When the NiSi$_{2}$(110)/In$_{4}$Sn$_{3}$O$_{12}$(001) interface, coincidence cell 2 is calculated with r2SCAN+rVV10, the closest atomic contact across the interface is 1.65 Å and the interface dipole (ID) is -0.429 eV.
We ran r2SCAN+U on FeClF (space group P42/mmc) and found that its average Bader volume of Fe is 10.7 Å^3, its average Bader volume of Cl is 25.5 Å^3 and its average Bader volume of F is 14.8 Å^3.
When the (100) surface of SrMgSn (space group Pnma) (ending in Sr over Mg) is calculated with r²SCAN, the workfunction is 1.81 eV.
When TaNiSi (space group P$\bar{6}$2m) is calculated with r2SCAN+rVV10+SOC, the volume is 13.2 Å^3/atom.
When ZrSi in contact with Si(100), with Ge segregation is calculated with r2SCAN with HSE06 band edges (remark: this method failed its lab check), the electron Schottky barrier is 0.44 eV and the hole Schottky barrier is 0.68 eV.
We ran GGA-PBEsol on the Ruddlesden-Popper Sr$_{3}$Fe$_{2}$O$_{6}$(101) surface (space group I4/mmm) (thickness t = 3.7 Å) (remark: not the ground state) and found that its magnetic moment per atom is 0.91 μB/atom.
When a neutral Ag-on-Mg antisite (site 2 of 2) in Mg3AgIn12 (space group P4/mmm) (32-atom cell) is calculated with GAM, the D(E) averaged from about 0.4 eV below to about 0.4 eV above E$_{F}$ is 0.434 states/eV per atom.
When Ca$_{2}$Zn$_{2}$Al$_{3}$ (space group C2/m) is calculated with r²SCAN, the unscreened intraband plasma energy is 4.71 eV, the smallest principal value of unscreened ħω_p is 4.10 eV, the lowest plasmon energy is 12.71 eV, the Q$_{LSP}$ (−ε′/ε″) at 633 nm is 0.28, the solar energy absorption of an opaque layer is 35 % and the fraction of daylight transmitted by a 10-nm-thick film is 21 %.
We ran r²SCAN on Rh$_{2}$SiSe$_{5}$ (space group P2/m) and found that its calculated density is 6.01 g/cm^3, its energy relative to competing phases is -29 meV/atom and its energy of cohesion is 4.09 eV/atom.
When Sr$_{6}$As$_{3}$F (space group Cmc2$_{1}$) is calculated with r2SCAN+rVV10, the average Bader volume of Sr is 24.8 Å^3, the average Bader volume of As is 54.1 Å^3 and the average Bader volume of F is 18.2 Å^3.
When the N$_{O}$–Ba$_{Hf}$ center in monoclinic HfO$_{2}$ (space group P2$_{1}$/c) is calculated with PBE0 (remark: the host may rearrange around Ba_Hf–N_O(+3)), the E(3+/2+) - E$_{VBM}$ is 1.63 eV.
When CrF$_{3}$·9H$_{2}$O (space group R3) is calculated with r2SCAN+U+rVV10, the magnetic moment at the Cr site is 2.43 Bohr magnetons.